## La2Pd3Zn6 (P-62m)
r2SCAN results
E_above_hull: 65 meV/atom
cohesive energy per atom: 3.17 eV per atom
N(EF): 0.51 per eV per atom
unenhanced Sommerfeld coefficient γ: 13.3 mJ/(mol K²)
ρ_calc: 7.83 g/cc

## LaZrFe2Ge2C (Cm)
r2SCAN results
E_above_hull: 188 meV/atom
cohesive energy per atom: 5.35 eV per atom
N(EF): 0.39 per eV per atom
unenhanced Sommerfeld coefficient γ: 6.44 mJ/(mol K²)
ρ_calc: 7.06 g/cc

## Ag6Mo2O7ClF3 (P3m1)
r2SCAN results
S_vib(50 K): 114 J/(mol K)
S_vib(100 K): 256 J/(mol K)
S_vib(200 K): 471 J/(mol K)
S_vib(298 K): 623 J/(mol K)
S_vib(600 K): 923 J/(mol K)
S_vib(1000 K): 1159 J/(mol K)

## rhombohedral Cu₃TaTe₃Se (R3m)
r2SCAN+rVV10 results
isochoric heat capacity CV at T = 50 K: 76.8 J/(mol K)
isochoric heat capacity CV at T = 100 K: 143.2 J/(mol K)
isochoric heat capacity CV at T = 200 K: 181.6 J/(mol K)
isochoric heat capacity CV at T = 298 K: 191.2 J/(mol K)
isochoric heat capacity CV at T = 600 K: 197.6 J/(mol K)
isochoric heat capacity CV at T = 1000 K: 198.4 J/(mol K)

## monoclinic Ag₂Pt₃O₈ (C2/m)
r2SCAN results
E_above_hull: 50 meV/atom
cohesive energy per atom: 3.95 eV per atom
N(EF): 0.22 per eV per atom
unenhanced Sommerfeld coefficient γ: 6.6 mJ/(mol K²)
ρ_calc: 9.12 g/cc
formation energy per atom including spin-orbit coupling: -0.472 eV per atom

## InCuHfSe3 (Cmcm)
PET-OMAD-S (machine-learned potential) results
minimum optical phonon frequency ω_min at the Γ point (imaginary modes negative): 36.55 cm^-1
mean linear expansion coefficient α at 300 K: 24.51 ppm/°C
Grüneisen parameter at 300 K: 1.524
Cp at 300 K: 149.64 J/(mol K)
third-law entropy at 298.15 K: 260.34 J/(mol K)

## hexagonal V₅Ge₃ (P6₃/mcm), -1% uniaxial strain parallel to [11̄00]
PBEsol+DMFT results
γel: 29.224 mJ/(mol K²)

## hexagonal YbCuGe (P6₃/mmc)
r2SCAN results
E_above_hull: 16 meV/atom
cohesive energy per atom: 3.88 eV per atom
N(EF): 1.58 per eV per atom
unenhanced Sommerfeld coefficient γ: 11.16 mJ/(mol K²)
ρ_calc: 8.95 g/cc
formation energy per atom including spin-orbit coupling: -0.633 eV per atom
expt.: YbCuGe (hexagonal): Sommerfeld coefficient 1.35 mJ/(mol K²) (specific heat), density 9.49 g/cm³ (298 K)

## orthorhombic TiTa₃ (Cmcm)
PBEsol+DMFT results
γel: 18.344 mJ/(mol K²)

## TiCo4Ge3 (I4/mmm), -1.2% biaxial strain in the (001) plane
PBEsol+DMFT results
γel: 41.104 mJ/(mol K²)

## Sc3MgRu2 (P4/mmm)
r2SCAN results
E_above_hull: 0.0 meV/atom
cohesive energy per atom: 4.89 eV per atom
N(EF): 0.60 per eV per atom
unenhanced Sommerfeld coefficient γ: 8.52 mJ/(mol K²)
ρ_calc: 5.29 g/cc

## tetragonal PdZn₃ (I4/mmm)
r2SCAN results
E_above_hull: 0.0 meV/atom
cohesive energy per atom: 2.50 eV per atom
N(EF): 0.20 per eV per atom
unenhanced Sommerfeld coefficient γ: 1.92 mJ/(mol K²)
ρ_calc: 9.05 g/cc